{"compound": "BaAs₂P", "space_group": "C2/m, no. 12", "system": "mobile electrons", "method": "r2SCAN+SOC", "remark": "The undoped crystal's own electrons and holes change the coefficient by 10 μV/K or more up to 10¹⁸ per cm³ at 600 K and up to 10¹⁹ at 900 K, and the second set's often at heavier doping and lower temperature too. Those values hang on the gap, and on giving electrons and holes the same relaxation time. r2SCAN usually makes a gap too narrow. HSE06 gives these bands a gap of 0.91 eV", "(PF/τ)_max (300 K) [×10¹⁰ W/(m K² s)]": 6.8, "(PF/τ)_max (600 K) [×10¹⁰ W/(m K² s)]": 21, "(PF/τ)_max (900 K) [×10¹⁰ W/(m K² s)]": 41}
{"compound": "chalcopyrite CdSiAs₂", "system": "mobile electrons", "method": "r2SCAN+SOC", "largest ratio of power factor to scattering time at 300 K with a thermopower of at least 100 μV/K in magnitude [×10¹⁰ W/(m K² s)]": 1.1}
{"compound": "Ag₃(NO₃)₂(N₃)", "space_group": "Cmc2₁, no. 36", "system": "mobile electrons", "method": "r2SCAN+SOC", "(PF/τ)_max (300 K) [×10¹⁰ W/(m K² s)]": 11, "(PF/τ)_max (600 K) [×10¹⁰ W/(m K² s)]": 23, "(PF/τ)_max (900 K) [×10¹⁰ W/(m K² s)]": 25}
{"compound": "CuAsS₂", "space_group": "Pnma, no. 62", "system": "mobile electrons", "method": "HSE06+SOC", "(PF/τ)_max (300 K) [×10¹⁰ W/(m K² s)]": 28, "(PF/τ)_max (600 K) [×10¹⁰ W/(m K² s)]": 47, "(PF/τ)_max (900 K) [×10¹⁰ W/(m K² s)]": 60}
{"compound": "C₁₂H₁₀Br₄Hg₂N₄", "space_group": "P1̄, no. 2", "system": "mobile electrons", "method": "HSE06+SOC", "(PF/τ)_max (300 K) [×10¹⁰ W/(m K² s)]": 6.7, "(PF/τ)_max (600 K) [×10¹⁰ W/(m K² s)]": 7.0, "(PF/τ)_max (900 K) [×10¹⁰ W/(m K² s)]": 5.8}
{"compound": "CsPO3", "space_group": "Pnma", "system": "electrons", "method": "r2SCAN+SOC", "(PF/τ)_max (300 K) [×10¹⁰ W/(m K² s)]": 2.9, "(PF/τ)_max (600 K) [×10¹⁰ W/(m K² s)]": 8.3, "(PF/τ)_max (900 K) [×10¹⁰ W/(m K² s)]": 15}
{"compound": "calcium scandium sulfide (CaSc₂S₄)", "space_group": "Pnma, no. 62", "system": "mobile electrons", "method": "r2SCAN+SOC", "largest ratio of power factor to scattering time at 600 K with a thermopower of at least 100 μV/K in magnitude [×10¹⁰ W/(m K² s)]": 13}
{"compound": "lithium nickel oxide (Li₂NiO₂)", "space_group": "Immm, no. 71", "system": "mobile electrons", "method": "HSE06+SOC", "(PF/τ)_max (300 K) [×10¹⁰ W/(m K² s)]": 15, "(PF/τ)_max (600 K) [×10¹⁰ W/(m K² s)]": 40, "(PF/τ)_max (900 K) [×10¹⁰ W/(m K² s)]": 60}
{"compound": "lutetium zirconium oxide (Lu₂ZrO₅)", "space_group": "Cmcm, no. 63", "system": "hole-type charge carriers", "method": "r2SCAN+SOC", "(PF/τ)_max (300 K) [×10¹⁰ W/(m K² s)]": 8.6, "(PF/τ)_max (600 K) [×10¹⁰ W/(m K² s)]": 12, "(PF/τ)_max (900 K) [×10¹⁰ W/(m K² s)]": 12}
{"compound": "InAlS3", "space_group": "Cmc21", "system": "electrons", "method": "r2SCAN+SOC", "largest ratio of power factor to scattering time at 300 K with a thermopower of at least 100 μV/K in magnitude [×10¹⁰ W/(m K² s)]": 3.2}
{"compound": "MgSn(BO3)2", "space_group": "R-3", "system": "holes", "method": "HSE06+SOC", "(PF/τ)_max (300 K) [×10¹⁰ W/(m K² s)]": 42, "(PF/τ)_max (600 K) [×10¹⁰ W/(m K² s)]": 59, "(PF/τ)_max (900 K) [×10¹⁰ W/(m K² s)]": 62}
{"compound": "PbC₁₂N₄H₁₀Cl₂", "space_group": "P1̄, no. 2", "system": "hole-type charge carriers", "method": "HSE06+SOC", "(PF/τ)_max (300 K) [×10¹⁰ W/(m K² s)]": 9.1, "(PF/τ)_max (600 K) [×10¹⁰ W/(m K² s)]": 9.7}
{"compound": "strontium magnesium oxide (SrMg₂O₃)", "space_group": "Immm, no. 71", "system": "hole-type charge carriers", "method": "r2SCAN+SOC", "largest ratio of power factor to scattering time at 300 K with a thermopower of at least 100 μV/K in magnitude [×10¹⁰ W/(m K² s)]": 4.9}
{"compound": "zinc phosphide (Zn₇P₁₀)", "space_group": "Fdd2, no. 43", "system": "mobile electrons", "method": "r2SCAN+SOC", "(PF/τ)_max (300 K) [×10¹⁰ W/(m K² s)]": 7.8}
{"compound": "ordered HgGeAs₁.₅P₀.₅", "space_group": "C2, no. 5", "system": "mobile electrons", "method": "r2SCAN+SOC", "remark": "The undoped crystal's own electrons and holes change the coefficient by 10 μV/K or more up to 10¹⁸ per cm³ at 300 K, up to 10¹⁹ at 600 K and up to 10¹⁹ at 900 K, and the second set's often at heavier doping and lower temperature too. Those values hang on the gap, and on giving electrons and holes the same relaxation time. r2SCAN usually makes a gap too narrow. HSE06 gives these bands a gap of 0.04 eV", "(PF/τ)_max (300 K) [×10¹⁰ W/(m K² s)]": 4.8, "(PF/τ)_max (600 K) [×10¹⁰ W/(m K² s)]": 20, "(PF/τ)_max (900 K) [×10¹⁰ W/(m K² s)]": 45}
{"compound": "potassium tin oxide (K₂SnO₂)", "space_group": "P2₁2₁2₁, no. 19", "system": "hole-type charge carriers", "method": "r2SCAN+SOC", "(PF/τ)_max (300 K) [×10¹⁰ W/(m K² s)]": 5.1, "(PF/τ)_max (600 K) [×10¹⁰ W/(m K² s)]": 10, "(PF/τ)_max (900 K) [×10¹⁰ W/(m K² s)]": 13}
{"compound": "lanthanum copper aluminum sulfide (La₂CuAlS₅)", "space_group": "Cmc2₁, no. 36", "system": "hole-type charge carriers", "method": "r2SCAN+SOC", "(PF/τ)_max (300 K) [×10¹⁰ W/(m K² s)]": 5.1, "(PF/τ)_max (600 K) [×10¹⁰ W/(m K² s)]": 16, "(PF/τ)_max (900 K) [×10¹⁰ W/(m K² s)]": 26}
{"compound": "Sr₃Ca₃As₄P₂", "space_group": "P6̄2m, no. 189", "system": "hole-type charge carriers", "method": "r2SCAN+SOC", "remark": "The undoped crystal's own electrons and holes change the coefficient by 10 μV/K or more up to 10¹⁹ per cm³ at 600 K and up to 10²⁰ at 900 K, and the second set's often at heavier doping and lower temperature too. Those values, of which some even have their sign reversed, hang on the gap, and on giving electrons and holes the same relaxation time. r2SCAN usually makes a gap too narrow. HSE06 gives these bands a gap of 0.65 eV", "(PF/τ)_max (300 K) [×10¹⁰ W/(m K² s)]": 4.3, "(PF/τ)_max (600 K) [×10¹⁰ W/(m K² s)]": 14, "(PF/τ)_max (900 K) [×10¹⁰ W/(m K² s)]": 24}
{"compound": "CdGeN2", "space_group": "I-42d", "system": "holes", "method": "HSE06+SOC", "(PF/τ)_max (300 K) [×10¹⁰ W/(m K² s)]": 44, "(PF/τ)_max (600 K) [×10¹⁰ W/(m K² s)]": 72, "(PF/τ)_max (900 K) [×10¹⁰ W/(m K² s)]": 80}
{"compound": "Sn(PF₆)F", "space_group": "P1, no. 1", "system": "mobile electrons", "method": "r2SCAN+SOC", "(PF/τ)_max (300 K) [×10¹⁰ W/(m K² s)]": 6.5, "(PF/τ)_max (600 K) [×10¹⁰ W/(m K² s)]": 15, "(PF/τ)_max (900 K) [×10¹⁰ W/(m K² s)]": 19}
{"compound": "pectolite (NaCa₂Si₃O₈(OH))", "system": "mobile electrons", "method": "r2SCAN+SOC", "(PF/τ)_max (300 K) [×10¹⁰ W/(m K² s)]": 2.9, "(PF/τ)_max (600 K) [×10¹⁰ W/(m K² s)]": 8.0, "(PF/τ)_max (900 K) [×10¹⁰ W/(m K² s)]": 14}
{"compound": "SrCaZnSbAs", "space_group": "Cmc2₁, no. 36", "system": "mobile electrons", "method": "r2SCAN+SOC", "remark": "The undoped crystal's own electrons and holes change the coefficient by 10 μV/K or more up to 10¹⁸ per cm³ at 900 K, and the second set's often at heavier doping and lower temperature too. Those values hang on the gap, and on giving electrons and holes the same relaxation time. r2SCAN usually makes a gap too narrow. HSE06 gives these bands a gap of 0.83 eV", "largest ratio of power factor to scattering time at 600 K with a thermopower of at least 100 μV/K in magnitude [×10¹⁰ W/(m K² s)]": 11, "largest ratio of power factor to scattering time at 900 K with a thermopower of at least 100 μV/K in magnitude [×10¹⁰ W/(m K² s)]": 21}
{"compound": "calcium copper zinc arsenide (Ca₃Cu₂Zn₂As₄)", "space_group": "P3̄m1, no. 164", "system": "mobile electrons", "method": "r2SCAN+SOC", "remark": "The undoped crystal's own electrons and holes change the coefficient by 10 μV/K or more up to 10¹⁸ per cm³ at 300 K, up to 10¹⁹ at 600 K and up to 10²⁰ at 900 K, and the second set's often at heavier doping and lower temperature too. Those values, of which some even have their sign reversed, hang on the gap, and on giving electrons and holes the same relaxation time. r2SCAN usually makes a gap too narrow. HSE06 gives these bands a gap of 0.61 eV", "(PF/τ)_max (300 K) [×10¹⁰ W/(m K² s)]": 13, "(PF/τ)_max (600 K) [×10¹⁰ W/(m K² s)]": 43, "(PF/τ)_max (900 K) [×10¹⁰ W/(m K² s)]": 77}
{"compound": "orthorhombic PdSe₂", "system": "hole-type charge carriers", "method": "r2SCAN+SOC", "remark": "The undoped crystal's own electrons and holes change the coefficient by 10 μV/K or more up to 10²⁰ per cm³ at 300 K, up to 10²⁰ at 600 K and up to 10²⁰ at 900 K, and the second set's often at heavier doping and lower temperature too. Those values, of which some even have their sign reversed, hang on the overlap, and on giving electrons and holes the same relaxation time. r2SCAN can close a real gap. HSE06 gives these bands a gap of 0.57 eV", "(PF/τ)_max (300 K) [×10¹⁰ W/(m K² s)]": 5.7, "(PF/τ)_max (600 K) [×10¹⁰ W/(m K² s)]": 13, "(PF/τ)_max (900 K) [×10¹⁰ W/(m K² s)]": 20}
{"compound": "calcium scandium niobium oxide (Ca₂ScNbO₆)", "space_group": "P2₁/c, no. 14", "system": "hole-type charge carriers", "method": "HSE06+SOC", "(PF/τ)_max (300 K) [×10¹⁰ W/(m K² s)]": 18, "(PF/τ)_max (600 K) [×10¹⁰ W/(m K² s)]": 26, "(PF/τ)_max (900 K) [×10¹⁰ W/(m K² s)]": 31}
{"compound": "YBiTeO6", "space_group": "P-31c", "system": "holes", "method": "r2SCAN+SOC", "(PF/τ)_max (600 K) [×10¹⁰ W/(m K² s)]": 13, "(PF/τ)_max (900 K) [×10¹⁰ W/(m K² s)]": 20}
{"compound": "BaIn₂Se₂S₂", "space_group": "Cccm, no. 66", "system": "hole-type charge carriers", "method": "HSE06+SOC", "(PF/τ)_max (300 K) [×10¹⁰ W/(m K² s)]": 6.5, "(PF/τ)_max (600 K) [×10¹⁰ W/(m K² s)]": 18, "(PF/τ)_max (900 K) [×10¹⁰ W/(m K² s)]": 28}
{"compound": "magnesium zinc oxide (MgZn₂O₃)", "space_group": "Cc, no. 9", "system": "hole-type charge carriers", "method": "r2SCAN+SOC", "(PF/τ)_max (300 K) [×10¹⁰ W/(m K² s)]": 23, "(PF/τ)_max (600 K) [×10¹⁰ W/(m K² s)]": 50, "(PF/τ)_max (900 K) [×10¹⁰ W/(m K² s)]": 63}
{"compound": "calcium cadmium phosphide (Ca₂CdP₂)", "space_group": "Cmc2₁, no. 36", "system": "hole-type charge carriers", "method": "r2SCAN+SOC", "(PF/τ)_max (300 K) [×10¹⁰ W/(m K² s)]": 7.5, "(PF/τ)_max (600 K) [×10¹⁰ W/(m K² s)]": 23, "(PF/τ)_max (900 K) [×10¹⁰ W/(m K² s)]": 39}
{"compound": "Cs2NaBiCl6", "space_group": "Fm-3m", "system": "electrons", "method": "r2SCAN+SOC", "largest ratio of power factor to scattering time at 300 K with a thermopower of at least 100 μV/K in magnitude [×10¹⁰ W/(m K² s)]": 6.8}
{"compound": "Ga2Te5", "space_group": "I4/m", "system": "electrons", "method": "r2SCAN+SOC", "remark": "The undoped crystal's own electrons and holes change the coefficient by 10 μV/K or more up to 10¹⁸ per cm³ at 900 K, and the second set's often at heavier doping and lower temperature too. Those values hang on the gap, and on giving electrons and holes the same relaxation time. r2SCAN usually makes a gap too narrow. HSE06 gives these bands a gap of 1.44 eV", "(PF/τ)_max (300 K) [×10¹⁰ W/(m K² s)]": 15, "(PF/τ)_max (600 K) [×10¹⁰ W/(m K² s)]": 45, "(PF/τ)_max (900 K) [×10¹⁰ W/(m K² s)]": 72}
{"compound": "ordered Sc₂Se₂.₅S₀.₅", "space_group": "C2/m, no. 12", "system": "hole-type charge carriers", "method": "r2SCAN+SOC", "remark": "The undoped crystal's own electrons and holes change the coefficient by 10 μV/K or more up to 10²⁰ per cm³ at 300 K, up to 10²⁰ at 600 K and up to 10²¹ at 900 K, and the second set's often at heavier doping and lower temperature too. Those values, of which some even have their sign reversed, hang on the overlap, and on giving electrons and holes the same relaxation time. r2SCAN can close a real gap. HSE06 gives these bands a gap of 0.40 eV", "(PF/τ)_max (300 K) [×10¹⁰ W/(m K² s)]": 4.6, "(PF/τ)_max (600 K) [×10¹⁰ W/(m K² s)]": 12, "(PF/τ)_max (900 K) [×10¹⁰ W/(m K² s)]": 17}